hexagonal diamond Si (No. 194) by Tersoff (force field) => volume of the unit cell 80.00 Å³, number of atoms in the cell 4
Nb3P2 (P4/mbm) by GGA-PBEsol => volume of the unit cell (10 atoms) 150.7 Å³, volume per atom 15.07 Å³
chromium titanium telluride CrTiTe4 (No. 12) by r2SCAN+rVV10 => volume of the unit cell (Z = 2) 323.3 Å³, volume per atom 26.94 Å³
SrScGa4 (P6/mmm) by r²SCAN => volume of the unit cell (Z = 1) 131.2 Å³
α-Li2O by r2SCAN+D3(BJ)-ATM => volume of the unit cell (12 atoms) 93.89 Å³, volume per atom 7.824 Å³
NbCoSi2 (P4/mmm) by GGA-PBE => volume of the unit cell 53.23 Å³, number of atoms in the cell 4
scandium tin silicide Sc5Sn2Si2 (No. 64) by r²SCAN => volume of the unit cell (36 atoms) 771.8 Å³, volume per atom 21.44 Å³
ordered MoSe0.5Te1.5 (No. 11) by r2SCAN+D3(BJ) => volume of the unit cell (12 atoms) 296.2 Å³
Ge5Si3 (P3m1) by GFN1-xTB (tight binding) => volume of the unit cell (8 atoms) 186.9 Å³, volume per atom 23.37 Å³
Mg7RuMo16O56 (P1) by HSE => volume of the unit cell (Z = 1) 1310 Å³
Rb2CuVO4 (Pnma) by r²SCAN => volume of the unit cell (Z = 4) 599.7 Å³
Sc-Pd-Cu-Ni compound ScPdCu2Ni2 (No. 44) by AM05 => volume of the unit cell (Z = 2) 153.3 Å³